Computed values

Within DD-r2SCANH with spin-orbit coupling, CaGeO3 perovskite (Pnma, orthorhombic) is found to have an excess of the least direct gap over the band gap by DD-r2SCANH of 0.07 eV.

CaNbO4 (P-1, triclinic) was studied in DD-r2SCANH with spin-orbit coupling, where its excess of the least direct gap over the band gap by DD-r2SCANH equals 0.04 eV.